Calculated properties

We ran r²SCAN on Y3NiAl3Ge2 (space group P-62m, #189) and found that its average on-site IFC (Y) is 131 N/m, its average on-site IFC (Ni) is 83 N/m, its average on-site IFC (Al) is 95 N/m and its average on-site IFC (Ge) is 117 N/m.
When cobalt triphosphide skutterudite is calculated with r²SCAN, the average on-site IFC (Co) is 336 N/m and the average on-site IFC (P) is 239 N/m.
We ran r2SCAN+rVV10 on β-hafnium nitride bromide and found that its average on-site IFC (Hf) is 323 N/m, its average on-site IFC (N) is 278 N/m and its average on-site IFC (Br) is 86 N/m.
We ran r2SCAN+U on Co10Ge3O16 (space group R-3m, #166) and found that its average on-site IFC (Co) is 180 N/m, its average on-site IFC (Ge) is 490 N/m and its average on-site IFC (O) is 209 N/m.
When YSb5O12 (space group R-3m, #166) is calculated with r²SCAN, the average on-site IFC (Y) is 92 N/m, the average on-site IFC (Sb) is 491 N/m and the average on-site IFC (O) is 234 N/m.
We ran r²SCAN on YBO3 (yttrium borate) (space group Cmcm, #63) and found that its average on-site IFC (Y) is 233 N/m, its average on-site IFC (B) is 484 N/m and its average on-site IFC (O) is 310 N/m.
When VCoSi (space group F-43m, #216) is calculated with r²SCAN, the average on-site IFC (V) is 239 N/m, the average on-site IFC (Co) is 262 N/m and the average on-site IFC (Si) is 206 N/m.
When Y3Ag3TeS8 (space group R-3m, #166) is calculated with r²SCAN, the average on-site IFC (Ag) is 16 N/m, the average on-site IFC (Y) is 121 N/m, the average on-site IFC (Te) is 146 N/m and the average on-site IFC (S) is 91 N/m.
When BeSiP2 (space group I-42d) is calculated with r²SCAN, the average on-site IFC (Be) is 147 N/m, the average on-site IFC (Si) is 263 N/m and the average on-site IFC (P) is 227 N/m.
We ran r2SCAN+U on K2MnNb6Cl18 (space group R-3, #148) and found that its average on-site IFC (K) is 11 N/m, its average on-site IFC (Mn) is 59 N/m, its average on-site IFC (Nb) is 296 N/m and its average on-site IFC (Cl) is 95 N/m.
We ran r2SCAN+rVV10 on Ag2CdGeTeSe3 (space group Cm, #8) and found that its average on-site IFC (Ag) is 54 N/m, its average on-site IFC (Cd) is 73 N/m, its average on-site IFC (Ge) is 182 N/m, its average on-site IFC (Te) is 114 N/m and its average on-site IFC (Se) is 120 N/m.
When Pb3SbBr3 (space group P2_1/m, #11) is calculated with r2SCAN+rVV10, the average on-site IFC (Pb) is 51 N/m, the average on-site IFC (Sb) is 90 N/m and the average on-site IFC (Br) is 34 N/m.